First-principles data

Within r2SCAN, RbAu2TaSe4 (space group P2) is found to have a unit cell volume of 255.2 Å³ and a number of formula units Z of 1.
Within PBE, Sm2Pt6Ni2P (space group Amm2) is found to have a cell volume V of 380.2 Å³ and a number of atoms in the cell of 22.
BaGe2 (space group P-3m1) was studied in r2SCAN, where its cell volume V equals 83.82 Å³ and its number of formula units Z equals 1.
Within r2SCAN, SrLa2Te4 (space group I-42d) is found to have a volume of the unit cell (Z = 4) of 943.0 Å³ and a volume per atom of 33.68 Å³.
Within rVV10, PbSrTi2O6 (space group P4mm) is found to have a unit cell volume (Z = 1) of 125.7 Å³.
Within PET-OMat-S (machine-learned potential), WMoN3F3 (space group Cm) is found to have a conventional cell volume (Z = 2) of 257.0 Å³ and a volume per atom of 16.06 Å³.
Within MS1, Nb2ZnGa5 (space group Cmmm) is found to have a cell volume (16 atoms) of 247.7 Å³ and a volume per atom of 15.48 Å³.
Within PBE, α-MnAs is found to have a cell volume (4 atoms) of 63.51 Å³ and a volume per atom of 15.88 Å³.
Within PBE+D3(BJ), TiIrBr6 (space group C2) is found to have a volume of the unit cell of 425.9 Å³ and a number of formula units Z of 2.
Within SevenNet-0 (machine-learned potential), Cs2NaSbBr6 (space group Fm-3m) is found to have a unit cell volume (Z = 4) of 1548 Å³.
Within PBE, Ti4H3 (space group Pm-3m) is found to have a unit cell volume of 72.80 Å³ and a number of atoms in the cell of 7.
Within MEAM (force field), MnFeCo3Ni3 (space group P-4m2) is found to have a conventional cell volume of 90.27 Å³ and a number of formula units Z of 1.
M'-type LuTaO4 was studied in PET-OMAD-S (machine-learned potential), where its unit cell volume equals 149.6 Å³ and its number of formula units Z equals 2.
C10H13N5O4 (space group P2_1) was studied in r2SCAN+rVV10, where its unit cell volume (Z = 2) equals 569.6 Å³.
Within r2SCAN, Cu3VS3Te (space group R3m) is found to have a unit cell volume (hexagonal axes, Z = 3) of 503.9 Å³ and a volume per atom of 21.00 Å³.
Within r2SCAN+rVV10, CeAg2Br8 (space group C2/m) is found to have a cell volume (22 atoms) of 734.8 Å³.
Within r2SCAN, BaZnSn3 (space group I4mm) is found to have a unit-cell volume of 286.9 Å³, a number of formula units Z of 2 and a volume per atom of 28.69 Å³.
BN (space group F-43m) was studied in MACE-MPA-0 (machine-learned potential), where its cell volume (8 atoms) equals 48.04 Å³.
TeS2O8 (space group C2) was studied in r2SCAN+rVV10, where its unit cell volume equals 291.1 Å³ and its number of formula units Z equals 2.
Within PBE, Ti3Nb2Mn7 (space group P-3m1) is found to have a unit cell volume of 161.6 Å³ and a number of atoms in the cell of 12.
CaPrGe3 (space group Cmcm) was studied in r2SCAN, where its cell volume V equals 479.2 Å³, its number of formula units Z equals 4 and its volume per atom equals 23.96 Å³.
CsTi2O3N (space group P-1) was studied in r2SCAN+rVV10, where its volume of the unit cell (14 atoms) equals 217.8 Å³.
Within r2SCAN, Eu2Ir2GeC (space group Immm) is found to have a volume of the unit cell of 248.4 Å³ and a number of formula units Z of 2.
Within r2SCAN+rVV10, TlHg5Cl11 (space group C2/m) is found to have a cell volume (Z = 2) of 907.1 Å³.